Q: What does DFT (r2SCAN) give for RaIn$_2$Po$_4$ [P4/nbm]?
A: The cell volume (Z = 2) is 598.8 Å³.

Task: estimate the SevenNet-l3i5 (machine-learned potential) result for KNaNiF$_4$ [I4mm].
Answer: cell volume 204.9 Å³, number of atoms in the cell 14 and volume per atom 14.64 Å³

Q: What does MACE-MPA-0 (machine-learned potential) give for ScTiIr$_2$ [Cmmm] (remark: doubtful: it relaxed to a cell whose proportions differ from the given one's by over 8%)?
A: The cell volume (Z = 2) is 127.2 Å³.

Task: estimate the DFT (r2SCAN) result for Li$_2$CeO$_3$ [C2/m].
Answer: cell volume (Z = 4) 285.4 Å³

Task: estimate the DFT (r2SCAN) result for Nb$_3$B$_2$ [P4/mbm].
Answer: cell volume 126.9 Å³ and number of formula units Z 2

Task: estimate the r2SCAN+rVV10 result for Cs2LiY3Se6 [P321].
Answer: cell volume 750.5 Å³ and number of atoms in the cell 24

Q: What does r2SCAN+rVV10 give for CdSnBr4 [C2/m]?
A: The cell volume (Z = 2) is 376.6 Å³.

Task: estimate the DFT (r2SCAN) result for CaZrFe$_4$Si$_4$ [P4/mmm].
Answer: cell volume (10 atoms) 149.9 Å³